Calculated properties

Calculations on InGaSb2 (P4/mmm) with DFT-PBE yield a formation energy per atom of 0.05 eV per atom.

With DFT-r2SCAN, we obtain for tetragonal RhPrAs (I4₁md, #109) a formation energy per atom of -1.23 eV per atom.